First-principles data

MnTl2CsBr8 (P2/m) by r2SCAN+U+rVV10 => unit cell volume (12 atoms) 377.3 Å³
NbHfN2 (P4/mmm) by PBE => unit cell volume 44.91 Å³, number of atoms in the cell 4
potassium germanium chloride (KGeCl3) (P2_12_12_1) by r2SCAN+rVV10 => unit cell volume (20 atoms) 544.8 Å³
CdGeS2 (P4/mmm) by LAK => unit cell volume (4 atoms) 84.96 Å³
OsNiF6 (R-3) by r2SCAN+U => unit cell volume (hexagonal axes, Z = 3) 294.7 Å³
OsC4O4 (Ibam) by rev-vdW-DF2 => unit cell volume 556.9 Å³, number of atoms in the cell 36
WSnCu6Se8 (F-43m) by r2SCAN+rVV10 => unit cell volume (64 atoms) 1412 Å³, volume per atom 22.07 Å³
copper(II) fluoride (CuF2) (P4_2/mnm) by LDA (remark: not the ground state) => unit cell volume 63.74 Å³, number of atoms in the cell 6